First-principles data

Mg2Te3 (space group C2/c), at 300 K / r2SCAN+rVV10 / lattice thermal conductivity (κ_l) along [100] 0.92 W m⁻¹ K⁻¹ / κ_L,b 1.2 W m⁻¹ K⁻¹ / κ_L along c 2.0 W m⁻¹ K⁻¹
PdSrTeO6 (space group #149), T = 600 K / r²SCAN / lattice thermal conductivity (κ_l) along [100] 6.0 W m⁻¹ K⁻¹ / κ_L,b 6.0 W m⁻¹ K⁻¹ / κ_L along c 2.4 W m⁻¹ K⁻¹
Ga2ZnSiAs4 (space group #121), T = 300 K / r²SCAN / phonon thermal conductivity 25 W m⁻¹ K⁻¹ / κ_L (isotopically pure) 26 W m⁻¹ K⁻¹ / lattice thermal conductivity including grain-boundary scattering (100 nm grains) 9.1 W m⁻¹ K⁻¹ / thermal diffusivity due to phonons 15 mm²/s / volumetric heat capacity at constant volume 1.71 MJ/(m³ K) / heat-capacity-weighted anharmonic linewidth-to-frequency ratio in percent 0.45
chalcopyrite InAgS2 (space group #122), T = 300 K / r²SCAN / lattice thermal conductivity (κ_l) along [100] 0.93 W m⁻¹ K⁻¹ / κ_L,b 0.93 W m⁻¹ K⁻¹ / κ_L along c 0.99 W m⁻¹ K⁻¹
CoKO2 (space group #129), T = 600 K / r2SCAN+U / lattice thermal conductivity (κ_l) along [100] 4.8 W m⁻¹ K⁻¹ / κ_L,b 4.8 W m⁻¹ K⁻¹ / κ_L along c 2.6 W m⁻¹ K⁻¹
YbNaSiO4 (space group #62), T = 600 K / r²SCAN / phonon thermal conductivity 2.7 W m⁻¹ K⁻¹ / κ_L (isotopically pure) 2.7 W m⁻¹ K⁻¹ / lattice thermal conductivity including grain-boundary scattering (100 nm grains) 2.2 W m⁻¹ K⁻¹ / thermal diffusivity due to phonons 0.93 mm²/s / volumetric heat capacity at constant volume 2.94 MJ/(m³ K) / heat-capacity-weighted anharmonic linewidth-to-frequency ratio in percent 3.7
PaSr2Cs3S6 (space group #12), T = 300 K / r2SCAN+rVV10 / phonon thermal conductivity 1.8 W m⁻¹ K⁻¹ / κ_L (isotopically pure) 1.8 W m⁻¹ K⁻¹ / lattice thermal conductivity including grain-boundary scattering (100 nm grains) 1.3 W m⁻¹ K⁻¹ / thermal diffusivity due to phonons 1.4 mm²/s / volumetric heat capacity at constant volume 1.25 MJ/(m³ K) / heat-capacity-weighted anharmonic linewidth-to-frequency ratio in percent 1.6
LiNaS (space group #129), T = 300 K / r²SCAN / phonon thermal conductivity 4.3 W m⁻¹ K⁻¹ / κ_L (isotopically pure) 4.4 W m⁻¹ K⁻¹ / lattice thermal conductivity including grain-boundary scattering (100 nm grains) 3.5 W m⁻¹ K⁻¹ / thermal diffusivity due to phonons 2.0 mm²/s / volumetric heat capacity at constant volume 2.10 MJ/(m³ K) / heat-capacity-weighted anharmonic linewidth-to-frequency ratio in percent 2.7
AuSbTe (space group C2/c), at 300 K / r2SCAN+rVV10 / lattice thermal conductivity (κ_l) along [100] 2.8 W m⁻¹ K⁻¹ / κ_L,b 1.3 W m⁻¹ K⁻¹ / κ_L along c 2.9 W m⁻¹ K⁻¹
CuIn3P2Te2 (space group P-4m2), at 600 K / r2SCAN+rVV10 / phonon thermal conductivity 4.6 W m⁻¹ K⁻¹ / κ_L (isotopically pure) 4.6 W m⁻¹ K⁻¹ / lattice thermal conductivity including grain-boundary scattering (100 nm grains) 2.6 W m⁻¹ K⁻¹ / thermal diffusivity due to phonons 3.1 mm²/s / volumetric heat capacity at constant volume 1.48 MJ/(m³ K) / heat-capacity-weighted anharmonic linewidth-to-frequency ratio in percent 2.3
Pd3P2S8 (space group #164), T = 600 K / r2SCAN+rVV10 / phonon thermal conductivity 1.3 W m⁻¹ K⁻¹ / κ_L (isotopically pure) 1.4 W m⁻¹ K⁻¹ / lattice thermal conductivity including grain-boundary scattering (100 nm grains) 1.1 W m⁻¹ K⁻¹ / thermal diffusivity due to phonons 0.78 mm²/s / volumetric heat capacity at constant volume 1.73 MJ/(m³ K) / heat-capacity-weighted anharmonic linewidth-to-frequency ratio in percent 2.3
CuAgBa4O6 (space group #63), T = 300 K / r²SCAN / lattice thermal conductivity (κ_l) along [100] 3.7 W m⁻¹ K⁻¹ / κ_L,b 3.2 W m⁻¹ K⁻¹ / κ_L along c 3.3 W m⁻¹ K⁻¹
TaMnCu6Se8 (space group #216), T = 300 K / r²SCAN / phonon thermal conductivity 5.5 W m⁻¹ K⁻¹ / κ_L (isotopically pure) 5.6 W m⁻¹ K⁻¹ / lattice thermal conductivity including grain-boundary scattering (100 nm grains) 2.3 W m⁻¹ K⁻¹ / thermal diffusivity due to phonons 3.1 mm²/s / volumetric heat capacity at constant volume 1.75 MJ/(m³ K) / heat-capacity-weighted anharmonic linewidth-to-frequency ratio in percent 2.8
In3O3N (space group #166), T = 300 K / r²SCAN / phonon thermal conductivity 20 W m⁻¹ K⁻¹ / κ_L (isotopically pure) 20 W m⁻¹ K⁻¹ / lattice thermal conductivity including grain-boundary scattering (100 nm grains) 7.5 W m⁻¹ K⁻¹ / thermal diffusivity due to phonons 8.1 mm²/s / volumetric heat capacity at constant volume 2.42 MJ/(m³ K) / heat-capacity-weighted anharmonic linewidth-to-frequency ratio in percent 1.5
W2InLiO8 (space group #15), T = 600 K / r²SCAN / phonon thermal conductivity 2.1 W m⁻¹ K⁻¹ / κ_L (isotopically pure) 2.1 W m⁻¹ K⁻¹ / lattice thermal conductivity including grain-boundary scattering (100 nm grains) 1.9 W m⁻¹ K⁻¹ / thermal diffusivity due to phonons 0.66 mm²/s / volumetric heat capacity at constant volume 3.27 MJ/(m³ K) / heat-capacity-weighted anharmonic linewidth-to-frequency ratio in percent 6.0
CaGeO3 (space group #88), T = 300 K / r²SCAN / phonon thermal conductivity 4.8 W m⁻¹ K⁻¹ / κ_L (isotopically pure) 4.8 W m⁻¹ K⁻¹ / lattice thermal conductivity including grain-boundary scattering (100 nm grains) 3.3 W m⁻¹ K⁻¹ / thermal diffusivity due to phonons 1.9 mm²/s / volumetric heat capacity at constant volume 2.56 MJ/(m³ K) / heat-capacity-weighted anharmonic linewidth-to-frequency ratio in percent 1.4
CuRhLa2As2O2 (space group #115), T = 300 K / r²SCAN (remark: metallic, and in good metals electrons carry most of the heat; the lattice part leaves out scattering by electrons, so may be too high) / phonon thermal conductivity 2.3 W m⁻¹ K⁻¹ / κ_L (isotopically pure) 2.3 W m⁻¹ K⁻¹ / lattice thermal conductivity including grain-boundary scattering (100 nm grains) 2.0 W m⁻¹ K⁻¹ / thermal diffusivity due to phonons 1.1 mm²/s / volumetric heat capacity at constant volume 2.08 MJ/(m³ K) / heat-capacity-weighted anharmonic linewidth-to-frequency ratio in percent 4.7
NbGe2 (space group #180), T = 600 K / r²SCAN (remark: metallic, and in good metals electrons carry most of the heat; by r2SCAN, their part is 13 W/(m K) at 300 K; the lattice part leaves out scattering by electrons, so may be too high) / phonon thermal conductivity 4.9 W m⁻¹ K⁻¹ / κ_L (isotopically pure) 5.1 W m⁻¹ K⁻¹ / lattice thermal conductivity including grain-boundary scattering (100 nm grains) 3.7 W m⁻¹ K⁻¹ / thermal diffusivity due to phonons 1.9 mm²/s / volumetric heat capacity at constant volume 2.52 MJ/(m³ K) / heat-capacity-weighted anharmonic linewidth-to-frequency ratio in percent 0.96
Cu2Si2As3P (space group #5), T = 300 K / r²SCAN (remark: metallic, and in good metals electrons carry most of the heat; the lattice part leaves out scattering by electrons, so may be too high) / lattice thermal conductivity (κ_l) along [100] 11 W m⁻¹ K⁻¹ / κ_L,b 11 W m⁻¹ K⁻¹ / κ_L along c 8.2 W m⁻¹ K⁻¹
Bi2IrO6 (space group Pc), at 300 K / r²SCAN / phonon thermal conductivity 2.0 W m⁻¹ K⁻¹ / κ_L (isotopically pure) 2.0 W m⁻¹ K⁻¹ / lattice thermal conductivity including grain-boundary scattering (100 nm grains) 1.8 W m⁻¹ K⁻¹ / thermal diffusivity due to phonons 0.76 mm²/s / volumetric heat capacity at constant volume 2.60 MJ/(m³ K) / heat-capacity-weighted anharmonic linewidth-to-frequency ratio in percent 4.4
Ni2MgO4 (space group #88), T = 600 K / r2SCAN+U / phonon thermal conductivity 10 W m⁻¹ K⁻¹ / κ_L (isotopically pure) 10 W m⁻¹ K⁻¹ / lattice thermal conductivity including grain-boundary scattering (100 nm grains) 6.9 W m⁻¹ K⁻¹ / thermal diffusivity due to phonons 2.6 mm²/s / volumetric heat capacity at constant volume 3.83 MJ/(m³ K) / heat-capacity-weighted anharmonic linewidth-to-frequency ratio in percent 2.1
ZnCa2P2 (space group #36), T = 600 K / r²SCAN / phonon thermal conductivity 1.5 W m⁻¹ K⁻¹ / κ_L (isotopically pure) 1.5 W m⁻¹ K⁻¹ / lattice thermal conductivity including grain-boundary scattering (100 nm grains) 1.3 W m⁻¹ K⁻¹ / thermal diffusivity due to phonons 0.83 mm²/s / volumetric heat capacity at constant volume 1.85 MJ/(m³ K) / heat-capacity-weighted anharmonic linewidth-to-frequency ratio in percent 4.4
WZrBaO6 (space group #163), T = 600 K / r²SCAN / lattice thermal conductivity (κ_l) along [100] 1.6 W m⁻¹ K⁻¹ / κ_L,b 1.6 W m⁻¹ K⁻¹ / κ_L along c 0.96 W m⁻¹ K⁻¹
Nb2GaC MAX phase (space group P63/mmc), at 600 K / r²SCAN (remark: metallic, and in good metals electrons carry most of the heat; by r2SCAN, their part is 31 W/(m K) at 300 K; the lattice part leaves out scattering by electrons, so may be too high) / phonon thermal conductivity 7.7 W m⁻¹ K⁻¹ / κ_L (isotopically pure) 7.8 W m⁻¹ K⁻¹ / lattice thermal conductivity including grain-boundary scattering (100 nm grains) 5.3 W m⁻¹ K⁻¹ / thermal diffusivity due to phonons 2.9 mm²/s / volumetric heat capacity at constant volume 2.71 MJ/(m³ K) / heat-capacity-weighted anharmonic linewidth-to-frequency ratio in percent 1.6